Calculated properties

compound  space group  system  theory  result
La3ONSe2  C2/m  negative charge carriers (e⁻)  r2SCAN + spin-orbit coupling  highest power factor over relaxation time (300 K) 8.5 ×10¹⁰ W/(m K² s); highest power factor over relaxation time (600 K) 21 ×10¹⁰ W/(m K² s); highest power factor over relaxation time (900 K) 30 ×10¹⁰ W/(m K² s)
stannite-type Cu2CdSiTe4  -  -  r2SCAN+rVV10  mean phonon frequency (Cu) 126 cm-1; mean phonon frequency (Cd) 95 cm-1; mean phonon frequency (Si) 311 cm-1; mean phonon frequency (Te) 117 cm-1